Calculated properties

Formula  Symmetry  Case  Functional  Result
WMo3  Fm-3m, #225  -  PBEsol + SOC  unscreened plasma frequency 7.3 eV; Fermi-surface rms of the electron group velocity 0.75 ×10⁶ m/s; N_↑(EF) + N_↓(EF) 0.56 per eV per atom; λep 0.38; λtr 0.36; phonon energy at which the cumulative transport electron-phonon coupling reaches half its total 23 meV
Y2CoPtO6  P21/c, #14  -  r2SCAN+U  TC 9.7 K; molecular-field ordering temperature 12 K; Weiss temperature θW 12 K; bandwidth of spin-wave excitations 3.5 meV; magnon stiffness 11 meV Å²; exchange stiffness A 0.12 pJ/m
K2Zn2Si8O19(100) surface  C2, #5  O-terminated, with ZnSiO beneath  r2SCAN  E − E_VBM of occupied surface states 0.43 eV; unoccupied surface-state position below the conduction band edge 0.78 eV; isotropic part of the surface stress tensor (positive for tension) 0.7 N/m
LiScZrS4  Imma  -  HSE06  calculated electronic band gap 1.95 eV
FeCo4Ge  C2/m  -  r2SCAN  magnetisation μ0M 1.63 T; DOS spin polarization at EF -60 %
Ga6AlAsSb6  R3m, #160  P = 4 GPa  PBEsol  density of states N(E) averaged over approximately EF ± 0.4 eV 0.048 states/eV per atom
Ba2Zn(BO3)2  C2/m  -  HSE06  high-frequency dielectric constant 3.30; index of refraction 1.82; linear birefringence 0.107; sub-bandgap reflectance 0.084; αe 14.4 Å³ per formula unit
BaMg4Ag2  R-3m, #166  -  r2SCAN  shear modulus of elasticity 15.6 GPa; E-modulus 41.0 GPa; Poisson's ratio 0.31; ρ 4.09 g/cm^3; K 35.5 GPa; elastic anisotropy (universal index) 1.6